DFT results

1. O4SiSn (P21, monoclinic): DFT (r2SCAN) cell volume V 174.7 Å³, number of formula units Z 2
2. MgN4W2Zn (Imm2, orthorhombic): DFT (r2SCAN) cell volume V 313.6 Å³, number of formula units Z 4
3. As3B2Ga (P63mc, hexagonal): DFT (r2SCAN) cell volume V 198.2 Å³, number of formula units Z 2
4. HfSe8Zr3 (P-43m, cubic): SevenNet-l3i5 (machine-learned potential) cell volume V (12 atoms) 291.6 Å³, volume per atom 24.30 Å³
5. Hf5Se4 (I4/m, tetragonal): DFT (r2SCAN) cell volume V (18 atoms) 381.4 Å³
6. SrAu5 (P6/mmm): DFT (r2SCAN) cell volume V (Z = 1) 127.9 Å³
7. Co2In4Sc3 (P-6, hexagonal): DFT (r2SCAN) cell volume V (9 atoms) 172.3 Å³
8. NbN (niobium nitride) (P63mc, hexagonal): PET-OMAD-S (machine-learned potential) cell volume V (Z = 2) 51.31 Å³
9. Ag2Pt2Ta (Cm, monoclinic): DFT-PBEsol cell volume V 158.6 Å³, number of formula units Z 2
10. AlN2Sc (Pna21, orthorhombic): DFT (r2SCAN) cell volume V 194.7 Å³, number of formula units Z 4
11. Co3Cu (P4/mmm): DFT-PBEsol cell volume V (4 atoms) 42.66 Å³
12. C14 zirconium dialuminide: OFR2 cell volume V (Z = 4) 208.7 Å³, volume per atom 17.39 Å³
13. SSeSn (R3m, rhombohedral): DFT-PBEsol cell volume V (hexagonal axes) 892.2 Å³, number of atoms in the cell 36
14. C12Cl8N4O2 (C2/m): HSE06+D3(BJ) cell volume V 837.3 Å³, number of atoms in the cell 52, volume per atom 16.10 Å³
15. Al2InN4Sc (Pm, monoclinic): DFT-PBE cell volume V 101.8 Å³, number of atoms in the cell 8, volume per atom 12.73 Å³
16. As2GaNaRb2 (Pccm, orthorhombic): rev-vdW-DF2 cell volume V 352.3 Å³, number of atoms in the cell 12
17. InP3 (R-3m): DFT-PBE cell volume V (hexagonal axes, 24 atoms) 498.7 Å³
18. Li10N3Br (P-6m2): PBEsol+D3(BJ) cell volume V (14 atoms) 174.9 Å³, volume per atom 12.49 Å³
19. BeCN2 (I-42d): DFT (r2SCAN) cell volume V 301.9 Å³, number of formula units Z 8
20. PdPtSc2 (P4/mmm, tetragonal): optB88-vdW cell volume V (4 atoms) 71.83 Å³, volume per atom 17.96 Å³
21. Cu3VO4 (copper(I) vanadate) (I-42m, tetragonal): DFT (r2SCAN) cell volume V 183.4 Å³, number of atoms in the cell 16, volume per atom 11.46 Å³
22. Hg2STe (P-4m2, tetragonal): DFT (r2SCAN) cell volume V (4 atoms) 122.3 Å³
23. BaMg2S3 (Immm, orthorhombic): DFT-PBEsol cell volume V 270.1 Å³, number of atoms in the cell 12
24. Ga2Mg3Rh (Immm, orthorhombic): DFT-PBEsol cell volume V 213.0 Å³, number of formula units Z 2